Crystal, Symmetry, Theory, Energy above hull [meV/atom], Cohesive energy [eV/atom], States at Fermi level [per eV per atom], Unenhanced Sommerfeld coefficient [mJ/(mol K²)], Density [g/cm³]
Al6CrTi, "P4/mmm, #123", r2SCAN, 39, 4.00, 0.30, 5.60, 3.57